We ran DFT-r2SCAN on Sc6Mg5Ag (space group Cmmm) and found that its color coordinate L* is 80, its redness (a*) is -2, its CIELAB b* is 3 and its colour coordinate C* (CIELAB) is 3. We ran DFT-r2SCAN on L12 HfIr3 and found that its color coordinate L* is 75, its redness (a*) is 2, its CIELAB b* is 3 and its colour coordinate C* (CIELAB) is 4. When Ba6MgZn5 (space group Cmmm) is calculated with DFT-r2SCAN, the color coordinate L* is 81, the redness (a*) is -7, the CIELAB b* is -3 and the colour coordinate C* (CIELAB) is 7. When Zr3Ni3Zn (space group Cmcm) is calculated with DFT-r2SCAN, the color coordinate L* is 79, the redness (a*) is 0.00, the CIELAB b* is 1 and the colour coordinate C* (CIELAB) is 1. We ran DFT-r2SCAN on Ca2Rh12Si7 (space group P-6) and found that its color coordinate L* is 79, its redness (a*) is 1, its CIELAB b* is 2 and its colour coordinate C* (CIELAB) is 2. When La3Bi2Se (space group P-3m1) is calculated with r2SCAN+rVV10, the color coordinate L* is 66, the redness (a*) is 0.00, the CIELAB b* is 0.00 and the colour coordinate C* (CIELAB) is 0.00. We ran DFT-r2SCAN on SmNiIn (space group P-62m) and found that its color coordinate L* is 80, its redness (a*) is -2, its CIELAB b* is 3 and its colour coordinate C* (CIELAB) is 3. When Ca2PtAl3 (space group P6_3/mmc) is calculated with DFT-r2SCAN, the color coordinate L* is 78, the redness (a*) is 4, the CIELAB b* is -3 and the colour coordinate C* (CIELAB) is 5. When Sr2Au3Zn (space group Fmmm) is calculated with DFT-r2SCAN, the color coordinate L* is 77, the redness (a*) is -4, the CIELAB b* is 0.00 and the colour coordinate C* (CIELAB) is 4. When Ba2AgZn2 (space group Amm2) is calculated with DFT-r2SCAN, the color coordinate L* is 82, the redness (a*) is -3, the CIELAB b* is -1 and the colour coordinate C* (CIELAB) is 3. When La8SiTe4S3 (space group R-3m) is calculated with r2SCAN+rVV10, the color coordinate L* is 54, the redness (a*) is 1, the CIELAB b* is -7 and the colour coordinate C* (CIELAB) is 7. When TaMo3 (space group P4/nmm) is calculated with DFT-r2SCAN, the color coordinate L* is 81, the redness (a*) is 1, the CIELAB b* is 2 and the colour coordinate C* (CIELAB) is 2. When Cu2GeTe2S (space group Imm2) is calculated with DFT-r2SCAN, the color coordinate L* is 58, the redness (a*) is 6, the CIELAB b* is -7 and the colour coordinate C* (CIELAB) is 9. We ran DFT-r2SCAN on Hf2SnSb3 (space group P-4m2) and found that its color coordinate L* is 77, its redness (a*) is -3, its CIELAB b* is 1 and its colour coordinate C* (CIELAB) is 3. We ran DFT-r2SCAN on Ba4In2P (space group I4/mmm) and found that its color coordinate L* is 66, its redness (a*) is -4, its CIELAB b* is 0.00 and its colour coordinate C* (CIELAB) is 4. We ran DFT-r2SCAN on ZrRhP (space group P2_1/m) and found that its color coordinate L* is 78, its redness (a*) is -2, its CIELAB b* is 3 and its colour coordinate C* (CIELAB) is 3. When Sc3Pt4In (space group R-3m) is calculated with DFT-r2SCAN, the color coordinate L* is 74, the redness (a*) is 8, the CIELAB b* is 22 and the colour coordinate C* (CIELAB) is 23. We ran DFT-r2SCAN on Sc2ZrAl (space group I-4m2) and found that its color coordinate L* is 81, its redness (a*) is 0.00, its CIELAB b* is 3 and its colour coordinate C* (CIELAB) is 3. When Mg3Zn8Sn (space group P3m1) is calculated with DFT-r2SCAN, the color coordinate L* is 93, the redness (a*) is 0.00, the CIELAB b* is -1 and the colour coordinate C* (CIELAB) is 1. We ran DFT-r2SCAN on ZrIr4Zn2Ga (space group P4/mmm) and found that its color coordinate L* is 75, its redness (a*) is -3, its CIELAB b* is -5 and its colour coordinate C* (CIELAB) is 6. When GdMgPt (space group P-62m) is calculated with DFT-r2SCAN, the color coordinate L* is 81, the redness (a*) is -4, the CIELAB b* is 10 and the colour coordinate C* (CIELAB) is 11. When Co3GaAl2 (space group P4/mmm) is calculated with DFT-r2SCAN, the color coordinate L* is 77, the redness (a*) is -1, the CIELAB b* is 10 and the colour coordinate C* (CIELAB) is 10. When Pd2ZnAl2 (space group P4/mbm) is calculated with DFT-r2SCAN, the color coordinate L* is 83, the redness (a*) is -3, the CIELAB b* is 0.00 and the colour coordinate C* (CIELAB) is 3. When Mo2Rh3Zn (space group P4/mmm) is calculated with DFT-r2SCAN, the color coordinate L* is 84, the redness (a*) is 0.00, the CIELAB b* is 0.00 and the colour coordinate C* (CIELAB) is 0.00.